r²SCAN+rVV10 predicts that Na$_2$AcNpCl$_8$ [P2/m] has a CBM effective mass of 13.00 mₑ. the study of a defect (r²SCAN, against HSE06's band edges) predicts that Mg on Bi's site in Bi2WO6 [Pca21] has a defect formation enthalpy at mid-gap E$_F$ under the growth conditions most favourable to the defect of 1.42 eV. anisotropic Eliashberg theory in r²SCAN gives V$_6$CoGa [Pm$\bar{3}$] (spin-orbit: if heavy) an anisotropic Eliashberg T$_c$ (r2SCAN, with any spin-orbit correction) of 20.6 K. r²SCAN predicts that Ru$_2$ZnSi [Fm$\bar{3}$m] has a N_4d(E$_F$) of Ru in states/(eV·Ru atom) of 1.43, a N_3d(E$_F$) of Zn in states/(eV·Zn atom) of 0.062 and a N_3p(E$_F$) of Si in states/(eV·Si atom) of 0.14. HSE06 gives Sr$_2$Zn$_2$As$_3$ [C2/m] a HSE06 lattice thermal conductivity along the most conductive direction at 300 K of 2.76 W/mK. r²SCAN+rVV10 gives GdRhBr$_6$ [C2] a total magnetic moment per atom of 0.88 μB/atom. r²SCAN+SOC gives ordered Zr$_{0.75}$Ti$_{0.25}$S$_2$ [R$\bar{3}$m] (remark: The undoped crystal's own electrons and holes change the coefficient by 10 μV/K or more up to 10¹⁸ per cm³ at 600 K and up to 10¹⁹ at 900 K, and the second set's often at heavier doping and lower temperature too. Those values hang on the gap, and on giving electrons and holes the same relaxation time. r2SCAN usually makes a gap too narrow. HSE06 gives these bands a gap of 1.28 eV) a ratio of a-axis electrical conductivity to relaxation time at 600 K without doping of 0.0055 ×10¹⁸ per Ω m s, a ratio of a-axis electrical conductivity to relaxation time at 900 K without doping of 0.14 ×10¹⁸ per Ω m s, a σ$_c$/τ (undoped, 600 K) of 0.0062 ×10¹⁸ per Ω m s and a σ$_c$/τ (undoped, 900 K) of 0.13 ×10¹⁸ per Ω m s. r²SCAN+SOC gives holes in In5S5Br [Pmn21] a largest ratio of power factor to scattering time at 300 K of 5.7 ×10¹⁰ W/(m K² s), a largest ratio of power factor to scattering time at 600 K of 12 ×10¹⁰ W/(m K² s) and a largest ratio of power factor to scattering time at 900 K of 17 ×10¹⁰ W/(m K² s). r²SCAN gives NaPbP3O9 [P-1] a V$_{zz}$(Na) of 0.98 ×10²¹ V/m², a η$_Q$(Na) of 0.51, a modulus of the sodium nuclear quadrupole coupling e²Qq/h of 2.47 MHz, a position of the highest-frequency peak in the sodium NQR spectrum of 1.29 MHz, a V$_{zz}$(Pb) of 9.44 ×10²¹ V/m² and a η$_Q$(Pb) of 0.15. r²SCAN gives Na$_5$NpO$_6$ [C2/m] a largest phonon frequency in the Brillouin zone of 692 cm^-1, a ⟨ω$_{ph}$⟩ of 290 cm^-1, a Debye temperature from the mean phonon frequency of 557 K, a largest gap in the phonon spectrum of 0 cm^-1, an E$_{ZPE}$ of 54.0 meV atom⁻¹ and an isochoric specific heat capacity (298 K) of 0.557 J/g·K. r²SCAN gives LiBa$_4$AuO$_6$ [Cmcm] a V$_{zz}$(Li) of -0.22 ×10²¹ V/m², a η$_Q$(Li) of 0.10, a modulus of the lithium nuclear quadrupole coupling e²Qq/h of 0.210 MHz and a position of the highest-frequency peak in the lithium NQR spectrum of 0.105 MHz. r²SCAN gives Sn$_3$O$_4$ (tritin tetroxide) [P4$_2$/mbc] a ΔH$_f$ of -1.56 eV atom⁻¹. r²SCAN predicts that RbK3(TeO3)2 [P-3] has a convex hull distance ΔE$_{hull}$ of 6 meV atom⁻¹, a cohesive energy of 3.70 eV atom⁻¹, a volumetric mass density of 3.63 g/cm3 and a ΔH$_f$ (incl. SOC) of -1.618 eV atom⁻¹. r²SCAN predicts that BaZnGaGe$_2$ [I$\bar{4}$m2] has an optical absorption per unit volume of a small spherical particle in water between 400 and 700 nm of 11 μm²/μm³ and an optical absorption per unit volume of a small spherical particle in water between 700 and 1350 nm of 4.1 μm²/μm³. r²SCAN gives ordered GeTe$_{0.5}$Se$_{0.5}$(0001) surface [R$\bar{3}$m] (top layer a half layer of Ge, then Se, from the bulk band edges) a surface ionization energy of 4.24 eV. r²SCAN+rVV10 predicts that TaN (10$\bar{1}$0) [P$\bar{6}$2m] on a cubic BaF$_2$ (111) substrate (remark: this method failed a lab check: work of separation) has an interfacial work of separation of 1.28 J/m².